Simulation summary

Task: estimate the vdW-DF result for CaMg2AsSb (space group P3m1).
Answer: cell volume V 136.5 Å³ and number of atoms in the cell 5

Q: What does DFT-PBEsol give for Au2CuSn (space group Pmm2)?
A: The cell volume V (Z = 2) is 137.7 Å³.

Task: estimate the MACE-MPA-0 (machine-learned potential) result for the copper cobalt sulfide CuCoS₂ (space group #194).
Answer: cell volume V 128.1 Å³, number of formula units Z 2 and volume per atom 16.01 Å³

Task: estimate the DFT-r2SCAN result for PtP (space group R-3m).
Answer: cell volume V (hexagonal axes) 197.7 Å³ and number of formula units Z 6

Task: estimate the DFT-PBEsol result for the magnesium cadmium selenide MgCdSe₂ (space group #156).
Answer: cell volume V 110.3 Å³ and number of formula units Z 1

Task: estimate the PET-OMat-S+D3(BJ) (machine-learned potential) result for beta-gallium sesquioxide.
Answer: cell volume V (20 atoms) 216.0 Å³

Task: estimate the DFT-PBEsol result for the rubidium sodium cadmium oxide RbNaCdO₂ (space group #12).
Answer: cell volume V 365.4 Å³ and number of atoms in the cell 20

Q: What does DFT-r2SCAN give for WBaON₂ (space group #156)?
A: The cell volume V (15 atoms) is 204.1 Å³.

Task: estimate the DFT-r2SCAN result for the hafnium titanium tantalum nitride HfTiTa₂N₄ (space group #10).
Answer: cell volume V 84.88 Å³, number of atoms in the cell 8 and volume per atom 10.61 Å³

Q: What does DFT-r2SCAN give for silver(I) dicyanamide (AgC₂N₃) (space group #62)?
A: The cell volume V is 348.9 Å³ and the number of formula units Z is 4.

Task: estimate the PBE+U result for FeGa2P3O12 (space group C2).
Answer: cell volume V 504.4 Å³ and number of atoms in the cell 36

Task: estimate the DFT-r2SCAN result for intermetallic Sc₃Hf₂ZrIr₆ (space group #65).
Answer: cell volume V 410.7 Å³ and number of atoms in the cell 24

Task: estimate the MACE-MPA-0 (machine-learned potential) result for Ga3B4As4Sb3 (space group R3m).
Answer: cell volume V (hexagonal axes) 812.3 Å³, number of formula units Z 3 and volume per atom 19.34 Å³

Task: estimate the DFT-r2SCAN result for fcc indium metal.
Answer: cell volume V 105.3 Å³ and number of atoms in the cell 4

Q: What does DFT-PBEsol give for scandium orthoaluminate (ScAlO₃) (space group #148)?
A: The cell volume V (hexagonal axes, 30 atoms) is 300.9 Å³.

Q: What does DFT-r2SCAN give for the strontium tungsten nitride SrWN₃ (space group #12)?
A: The cell volume V is 303.6 Å³ and the number of atoms in the cell is 20.